Computed values

| Formula | Symmetry | Method | Longitudinal modulus, as AMSET was given it [GPa] |
|---|---|---|---|
| ordered Sc2Se0.5S2.5 | C2/m, #12 | strained cells' stresses (r²SCAN) | 103 |
| chalcopyrite copper gallium sulfide | - | strained cells' stresses (r²SCAN) | 138 |
| ordered Mg0.75Cd0.25O | Pmn2_1, #31 | strained cells' stresses (r²SCAN+rVV10) | 176 |